With MACE-MPA-0 (machine-learned potential), we obtain for Ru2Co3Rh (space group Pmm2) a volume of the unit cell of 76.09 Å³ and a number of formula units Z of 1.
With r²SCAN+D3(BJ), we obtain for Sc₂Te₃ (space group R3̄, no. 148) a volume of the unit cell (hexagonal axes) of 894.0 Å³ and a number of formula units Z of 6.
Calculations on Cr₃MnO₁₆P₄ (space group Pm, no. 6) with r²SCAN+U yield a volume of the unit cell (Z = 1) of 260.6 Å³.
With r²SCAN, we obtain for CsLuO2 (space group R-3m) a volume of the unit cell (hexagonal axes, 12 atoms) of 213.4 Å³ and a volume per atom of 17.78 Å³.